formula; space group; method; remark; result
CrNi9In2; P4/mmm; r2SCAN; -; "hull distance 54 meV atom⁻¹; E_coh 4.20 eV per atom; total DOS at the Fermi energy 0.88 per eV per atom; γ_band 24.7 mJ/(mol K²); ρ 9.31 g cm⁻³"
a-AlSiHfOxNy (Al:Si:Hf = 52:35:13, O:N = 50:50); -; r²SCAN+rVV10; a learned potential made the glass; "vibrational entropy S_vib at 300 K 1.59 k_B per atom; phonon zero-point energy 95.2 meV atom⁻¹"
Co5CuTi6; Cmmm; PBEsol+DMFT; -; Sommerfeld coefficient 50.22 mJ/(mol K²)
FeTh2Se5; C2/c; r2SCAN; -; "CV at 50 K 84.0 J/(mol K); CV at 100 K 152.0 J/(mol K); CV at 200 K 185.6 J/(mol K); CV at 298 K 192.8 J/(mol K); CV at 600 K 197.6 J/(mol K); CV at 1000 K 199.2 J/(mol K)"
BaCo2Si; Pmmn; PBEsol+DMFT; -; Sommerfeld coefficient 57.80 mJ/(mol K²)
Pd8AuAs2; C2/m; r2SCAN; -; "hull distance 37 meV atom⁻¹; E_coh 4.08 eV per atom; total DOS at the Fermi energy 0.41 per eV per atom; γ_band 10.7 mJ/(mol K²); ρ 11.32 g cm⁻³; spin-orbit-corrected formation energy per atom -0.261 eV per atom"
Rb2AgCl3; Pnma; r²SCAN+rVV10; -; "entropy of lattice vibrations at 50 K 54.0 J/(mol K); entropy of lattice vibrations at 100 K 124.2 J/(mol K); entropy of lattice vibrations at 200 K 216.0 J/(mol K); entropy of lattice vibrations at 298 K 273.0 J/(mol K); entropy of lattice vibrations at 600 K 376.2 J/(mol K); entropy of lattice vibrations at 1000 K 452.4 J/(mol K)"
Ni3AuSn2Sb; Cm; PBEsol+DMFT; -; Sommerfeld coefficient 8.883 mJ/(mol K²)